DFT results

compound	space group	system	method	remark	result
corundum alumina	R-3c	migration of the sodium interstitial, 1+ charge state	hybrid DFT (HSE06)	-	migration energy barrier Em parallel to the (0 0 1) plane 2.59 eV
HfZrO4	-	In migration by the interstitial mechanism, ordered ferroelectric, charge +1	RPA+ on HSE06's orbitals	this method missed its lab check	migration barrier along [1 0 0] 1.44 eV
orthorhombic lanthanum lutetium oxide	-	oxygen diffusion via vacancies, ion charge: -2, path: the easiest	HSE06 on a learned potential's paths	-	migration energy ΔEm 0.47 eV
GaP	-	Ge migration by the interstitial mechanism, zinc-blende, charge +2	CCSD(T) embedded in RPA+	The region's orbitals weren't clearly set apart from the rest in both structures, so the two regions may not be alike	migration energy Em for 3D transport 1.27 eV